Simulation summary

α-LiAlO2 [R-3m], +2.25% shear strain between [0001] and [1-100] by DFT-PBEsol → Voigt–Reuss–Hill shear modulus 107.1 GPa, VRH-averaged elastic modulus E 258.6 GPa, strain energy E_s 0.837 meV atom⁻¹, shear stress component 1.487 GPa, VRH Poisson's ratio 0.208